Simulation summary

We ran DFT-r2SCAN on SrNi<sub>6</sub>Si<sub>4</sub> (space group P-6m2) and found that its cell volume V is 141.9 Å³, its number of formula units Z is 1 and its volume per atom is 12.90 Å³. When YPdAl3 (space group P21/m) is calculated with DFT-r2SCAN, the unit-cell volume is 186.7 Å³ and the number of formula units Z is 2. We ran DFT-r2SCAN on MgZn2-type ScOs<sub>2</sub> and found that its unit-cell volume (Z = 4) is 198.6 Å³. We ran DFT-r2SCAN on Sc<sub>6</sub>P<sub>2</sub>As<sub>3</sub>Sb (space group C2/m) and found that its unit cell volume (Z = 2) is 497.7 Å³. We ran DFT-r2SCAN on LiMg<sub>2</sub>GaS<sub>4</sub> (space group I-42m) and found that its unit cell volume (16 atoms) is 343.2 Å³ and its volume per atom is 21.45 Å³. When Tl4PbTe3 (space group I4/mcm) is calculated with r²SCAN+rVV10, the unit-cell volume (32 atoms) is 1034 Å³ and the volume per atom is 32.30 Å³. We ran DFT-r2SCAN on Pu<sub>2</sub>Pd<sub>2</sub>In (space group P4/mbm) and found that its conventional cell volume is 229.2 Å³ and its number of atoms in the cell is 10. We ran DFT (LDA) on ScSiGeNbO<sub>8</sub> (space group I-4m2) and found that its unit cell volume (24 atoms) is 252.2 Å³.